First-principles data

formula & symmetry & theory & result & observed \\
\hline
elpasolite K$_2$NaScF$_6$ & Fm-3m, no. 225 & DFT-PBEsol & ρ 2.853 g/cm³; nearest-neighbor distance averaged over all atoms 2.226 Å; cell parameter a 8.461 Å; mean Sc-site bond distance (CN = 6) 2.006 Å & a = 8.482 Å (cubic, perovskite-related) \\
Sc$_2$NiGe & Pnma, no. 62 & DFT-PBE & ρ 4.95 g/cm³; decomposition energy ΔE$_d$ (compound minus competing phases) 68 meV/atom; cohesive energy per atom 4.85 eV/atom; density of states at the Fermi energy 0.90 per eV per atom & - \\
NaTaWO$_6$ & R3, no. 146 & DFT (r2SCAN) & ρ 7.05 g/cm³; decomposition energy ΔE$_d$ (compound minus competing phases) 20 meV/atom; cohesive energy per atom 6.41 eV/atom & - \\
Mn$_5$F$_6$ & P-31m, no. 162 & r2SCAN+U & ρ 2.51 g/cm³; decomposition energy ΔE$_d$ (compound minus competing phases) 399 meV/atom & - \\